DFT results

[BEEF-vdW] In5Sn (space group C2/m): density of states within about 0.2 eV of the Fermi energy = 0.426 states/eV per atom
[PBEsol] CdMnP (space group P4/nmm): density of states within about 0.2 eV of the Fermi energy = 0.607 states/eV per atom, spin polarization near E_F = -20.73 %, G_H = 58.72 GPa, VRH Young's modulus = 153.2 GPa, second-order elastic constant C11 = 222.4 GPa, second-order elastic constant C12 = 97.22 GPa
[PBEsol] Co4Y2Si3P (space group P4mm), +1% [110] uniaxial strain: density of states within about 0.2 eV of the Fermi energy = 0.628 states/eV per atom, spin polarization near E_F = 15.91 %, maximum spin magnetic moment on a single atom = 0.366 μ_B, E_strain = 0.837 meV per atom, uniaxial stress (+ tensile, − compressive) = 2.097 GPa
[rSCAN] RuNiCaSi2 (space group I-4m2): density of states within about 0.2 eV of the Fermi energy = 0.345 states/eV per atom
[r2SCAN] Al2RhRu2Nb (space group P4mm): density of states within about 0.2 eV of the Fermi energy = 0.446 states/eV per atom
[LDA] TiNbCo5Ni (space group Pmm2): density of states within about 0.2 eV of the Fermi energy = 1.097 states/eV per atom, maximum spin magnetic moment on a single atom = 0.000 μ_B
[LDA] Pd2TiSc (space group P4/mmm): density of states within about 0.2 eV of the Fermi energy = 1.217 states/eV per atom, average band velocity magnitude at E_F = 3.139 10⁵ m/s
[PBEsol] GaCuRhTi (space group F-43m), biaxially strained by +2.4% in the (111) plane: density of states within about 0.2 eV of the Fermi energy = 0.812 states/eV per atom, average band velocity magnitude at E_F = 2.768 10⁵ m/s, E_strain = 14.66 meV per atom, average in-plane stress (tensile positive) = 6.903 GPa
[r2SCAN] Ag3Ni2Rh (space group P4/mmm), keeping the RhNi2Zn3 lattice: density of states within about 0.2 eV of the Fermi energy = 1.011 states/eV per atom, spin polarization near E_F = -68.38 %, maximum spin magnetic moment on a single atom = 0.693 μ_B
[HSE03] Ta3NbC2N2 (space group P-6m2), (11-20) surface, 7.4 Å film: density of states within about 0.2 eV of the Fermi energy = 0.485 states/eV per atom
[HSEsol] ZnTa4GeC2 (space group P-6m2), keeping the V4ZnGeC2 lattice: density of states within about 0.2 eV of the Fermi energy = 0.360 states/eV per atom
[PBEsol] LaCoAlGa (space group Cmc21), on the lattice of YCoAlGa: density of states within about 0.2 eV of the Fermi energy = 0.529 states/eV per atom
[PBEsol] PtNiCo2Hf4 (space group Pm): density of states within about 0.2 eV of the Fermi energy = 0.691 states/eV per atom
[HSE06] IrFeV4Ta2 (space group Pm): density of states within about 0.2 eV of the Fermi energy = 0.420 states/eV per atom
[HSE06] Al2Ni3PdTi2 (space group P-4m2), +1.5% shear, axes [001] and [100]: density of states within about 0.2 eV of the Fermi energy = 0.516 states/eV per atom, E_strain = -0.632 meV per atom, shear stress = 0.571 GPa
[rMS-RPBEl] Au4Hf (space group I4/mmm): density of states within about 0.2 eV of the Fermi energy = 0.344 states/eV per atom